Task: estimate the DFT-HSE06 result for Mg4Cd4S7Se (space group P3m1).
Answer: volume of the conventional unit cell 392.5 Å³ and number of formula units Z 1

Q: What does DFT-r2SCAN give for Zn2MnPN4 (space group Amm2)?
A: The volume of the conventional unit cell (Z = 2) is 170.8 Å³.